Formula	Space group	Case	Theory	Remark	Result	experimental value
PtSO4 (platinum(II) sulfate)	I-4	-	DFT-PBEsol	-	calculated energy gap 1.6 eV	-
Co3Ir3WTa	Amm2	Ru on the Ir site (RuIr) (site 1 of 2), 1 out of 12	DFT-r2SCAN	-	lattice parameter along the a axis 4.279 angstrom; b-axis lattice constant 5.394 angstrom; c-axis length 9.164 angstrom; ⟨d⟩ from the doped site to its 12 NNs 2.652 angstrom; relative change in volume per atom -0.156 %	-
KSi (potassium silicide)	P-43n	neutral Si vacancy defect (VSi), 24i, frac. coords. 0.06 0.43 0.68, μ_Si at the Si-rich limit	DFT-r2SCAN	-	unrelaxed E_form 1.78 eV; change in net magnetic moment 2 μ_B	-
InAgGeS4	I-4	-	r2SCAN and r2SCAN+rVV10	signs depend on the cell's orientation	linear electrooptic coefficient r41 (electronic only) 2.11 pm/V; linear electrooptic coefficient r63 (electronic only) 2.11 pm/V; linear electrooptic coefficient r51 (electronic only) -2.14 pm/V; linear electrooptic coefficient r13 (electronic only) -2.14 pm/V	-
MoRh5	Cmmm	-	DFT-r2SCAN	-	reflectivity (450 nm) 73 %; reflectivity (550 nm) 75 %; reflectivity (633 nm) 76 %; reflectivity (650 nm) 76 %	-
CaTlSbI4Br2	C2	-	PET-MAD-S 1.6 (machine-learned potential)	-	Voigt–Reuss–Hill shear modulus 3.96 GPa; modulus of elasticity (Hill average) 10.69 GPa; Poisson's ratio (Voigt–Reuss–Hill average) 0.351; longitudinal sound speed in the polycrystalline material 1.972 km s⁻¹; transverse acoustic velocity v_T in polycrystalline form 0.945 km s⁻¹; Debye temperature from elastic constants 90.28 K	-
Sn2InMg2	P4/mbm	-	DFT-r2SCAN	-	5s-projected electron count per In site in the occupied bands 1.5; barycentre of the filled part of the In 5s band referenced to the Fermi energy -4.67 eV; 5p-projected electron count per In site in the occupied bands 1.9; barycentre of the filled part of the In 5p band referenced to the Fermi energy -3.24 eV; 5s-projected electron count per Sn site in the occupied bands 1.6; barycentre of the filled part of the Sn 5s band referenced to the Fermi energy -7.31 eV	-
HfGaCsCl6	P-31c	-	r2SCAN+rVV10	-	Ga quadrupolar coupling constant C_Q (absolute value) 4.15 MHz; highest NQR transition frequency for Ga 2.07 MHz; EFG tensor eigenvalue V_zz for Hf -0.29 ×10²¹ V/m²; (V_xx − V_yy)/V_zz at the Hf site 0.00; Hf quadrupolar coupling constant C_Q (absolute value) 24.0 MHz; highest NQR transition frequency for Hf 5.13 MHz	-
Pu2BaRb3O9	Cm	-	DFT-r2SCAN	-	shortest Pu–O bond length 1.91 angstrom; shortest Ba–O bond length 2.51 angstrom; shortest Rb–O bond length 3.01 angstrom	-
Gd2UN4	Pbam	-	DFT-r2SCAN	-	mean Bader effective charge Q_B of Gd 1.91 e; mean Bader effective charge Q_B of U 2.52 e; mean Bader effective charge Q_B of N -1.58 e	-
AlGaMn6Nb2Hf2(11-23) slab	R3m	-	DFT-r2SCAN	-	surface energy σ 2.2 J/m2	-
RuSi(110) with an Ag2GeO3(001) overlayer	-	-	r2SCAN+rVV10	-	separation work 2.83 J/m2; minimum interfacial distance 1.68 angstrom	-
BaPdS2(110) with a BP(111)B overlayer	-	-	r2SCAN+rVV10	-	interface dipole potential 2.04 eV	-
HfCr2S4	C2/m	-	DFT-r2SCAN	-	Cr-site μ_spin magnitude (incl. SOC) 3.13 μ_B; Hf-site μ_spin magnitude (incl. SOC) 0.16 μ_B; net spin magnetic moment including spin–orbit interaction 7.25 μB per formula unit	-
AgNO2 (silver nitrite)	C2	-	r2SCAN+rVV10	-	E above hull 102 meV atom⁻¹; atomisation energy per atom 3.60 eV per atom; mass per unit volume 5.02 g/cm³	AgNO2 (Imm2): density 4.453 g/cm³
K3TeCl	Pnma	-	r2SCAN+rVV10	-	bulk modulus 15 GPa	-
Ag2Pt5Fe	I4/mmm	-	r2SCAN + SOC	-	spin magnetization μ₀M 0.47 T	-
PtFeHf2	P4/mmm	-	DFT-r2SCAN	-	net magnetization 0.3 μB per atom	-
AlPdCoSc	F-43m	-	DFT-r2SCAN	-	N(E_F) 0.34 per eV per atom	-
NiRh4Pt4	I4/mmm	-	DFT-r2SCAN	-	reflectivity (450 nm) 72 %; reflectivity (550 nm) 76 %; reflectivity (633 nm) 78 %; reflectivity (650 nm) 78 %	-
Ti6O7	P-1	-	r2SCAN+U	-	logarithmic derivative of the magnetic moment with respect to volume 3.58; bulk modulus 171 GPa	-
NaSr2WO6	P21/c	-	DFT-r2SCAN	-	N(E_F) 0.15 per eV per atom	-
BaTe3(001) with an Au(100) overlayer, fit 3	-	-	r2SCAN+rVV10	-	minimum interfacial distance 2.75 angstrom; interface dipole potential 0.147 eV	-
Ag4PtY5	P4/mmm	-	DFT-r2SCAN	-	L* 70; color coordinate a* 5; CIELAB b* 10; CIELAB chroma C* 11	-